[Boltzmann equation in PET-MAD, on a structure that the potential relaxed and DFT didn't] yttrium borate (C2/c, monoclinic), temperature: 300: relative coherence contribution to the lattice thermal conductivity at 300 K (BTE, machine-learned potential) = 7 %, MLIP-BTE ratio of four-phonon to total scattering for heat-conducting modes at T = 300 K = 4 %, Λ_50 at 300 K (phonon BTE, MLIP) = 49.7 nm
[Boltzmann equation in PET-MAD, on a structure that the potential relaxed and DFT didn't] CaYPS (R3m, rhombohedral), temperature: 300: relative coherence contribution to the lattice thermal conductivity at 300 K (BTE, machine-learned potential) = 1 %, MLIP-BTE ratio of four-phonon to total scattering for heat-conducting modes at T = 300 K = 10 %, Λ_50 at 300 K (phonon BTE, MLIP) = 22.2 nm
[Boltzmann equation in PET-MAD, on a structure that the potential relaxed and DFT didn't] NaLiCaCl4 (Imma, orthorhombic), temperature: 300: relative coherence contribution to the lattice thermal conductivity at 300 K (BTE, machine-learned potential) = 10 %, MLIP-BTE ratio of four-phonon to total scattering for heat-conducting modes at T = 300 K = 13 %, Λ_50 at 300 K (phonon BTE, MLIP) = 21.9 nm
[Boltzmann equation in PET-MAD, on a structure that the potential relaxed and DFT didn't] NaLi2PS4 (I-42m, tetragonal), temperature: 300: relative coherence contribution to the lattice thermal conductivity at 300 K (BTE, machine-learned potential) = 20 %, MLIP-BTE ratio of four-phonon to total scattering for heat-conducting modes at T = 300 K = 28 %, Λ_50 at 300 K (phonon BTE, MLIP) = 4.0 nm